Simulation summary

Q: What does r²SCAN give for B2O6Rb2Th (#166)?
A: The nearest-neighbour B–O distance is 1.38 Å, the nearest-neighbour Th–O distance is 2.31 Å and the nearest-neighbour Rb–O distance is 2.98 Å.

Q: What does r²SCAN give for In5Ti3 (#47)?
A: The NN In–In separation is 2.94 Å and the nearest-neighbour Ti–In distance is 2.99 Å.

Task: estimate the r²SCAN result for As2Fe4Y (#136).
Answer: nearest-neighbour Fe–As distance 2.46 Å and nearest-neighbour Y–As distance 2.95 Å

Q: What does r²SCAN give for HfTaFe2 (Fm-3m)?
A: The nearest-neighbour Hf–Fe distance is 2.68 Å and the nearest-neighbour Ta–Fe distance is 2.68 Å.